With PBEsol, we obtain for NaHF2 (space group R-3m) a volume of the conventional unit cell (hexagonal axes, Z = 3) of 143.0 Å³ and a volume per atom of 11.92 Å³. Calculations on monoclinic Ti₄Ge₂SnPb (space group No. 10) with HSE12 yield a volume of the unit cell (Z = 1) of 154.7 Å³. Calculations on Ba2V4Te3O18 (space group C2/c) with vdW-DF3-opt2 yield a cell volume (Z = 4) of 1607 Å³. Calculations on Zr2TaTe6 (space group C2/m) with rev-vdW-DF2 yield a cell volume V of 515.2 Å³ and a number of atoms in the cell of 18. With MACE-MPA-0 (machine-learned potential), we obtain for tetragonal VRh₂ (space group No. 139) a unit cell volume (6 atoms) of 83.15 Å³. Calculations on CaAl2Pb2 (space group P-3m1) with PET-OMat-S (machine-learned potential) yield a volume of the unit cell (5 atoms) of 142.1 Å³ and a volume per atom of 28.43 Å³. With LDA, we obtain for PbMgS2 (space group R3m) a conventional cell volume (hexagonal axes) of 322.9 Å³, a number of formula units Z of 3 and a volume per atom of 26.91 Å³. With r²SCANh, we obtain for tetragonal CdGa₂GeN₄ (space group No. 82) a cell volume of 193.4 Å³ and a number of formula units Z of 2. With PET-OMat-S (machine-learned potential), we obtain for tetragonal TiVCo₂Sb₂ (space group No. 115) a conventional cell volume (Z = 1) of 100.3 Å³. Calculations on hexagonal Y₂O₃ (space group No. 164) with MACE-MPA-0 (machine-learned potential) yield a volume of the unit cell (5 atoms) of 69.31 Å³ and a volume per atom of 13.86 Å³. With PET-MAD-S 1.6 (machine-learned potential), we obtain for tetragonal NbWV₂Ge₂ (space group No. 99) a unit cell volume (Z = 1) of 88.74 Å³ and a volume per atom of 14.79 Å³. Calculations on monoclinic In₆Te₅S (space group No. 8) with PBE+D3(BJ) yield a conventional cell volume of 710.8 Å³, a number of atoms in the cell of 24 and a volume per atom of 29.62 Å³. With r²SCAN+rVV10, we obtain for triclinic C₆H₂₀Br₂N₂O₂ (space group No. 2) a unit-cell volume of 281.6 Å³, a number of formula units Z of 1 and a volume per atom of 8.800 Å³. With r2SCAN, we obtain for VW2SiGe5 (space group Cm) a volume of the conventional unit cell of 262.2 Å³ and a number of atoms in the cell of 18. With HSE06, we obtain for Cs3Rb2CuBiSb (space group R3m) a unit-cell volume (hexagonal axes, Z = 3) of 1052 Å³ and a volume per atom of 43.85 Å³. With r2SCAN, we obtain for orthorhombic SrIn₅ (space group No. 65) a volume of the unit cell of 331.9 Å³ and a number of formula units Z of 2.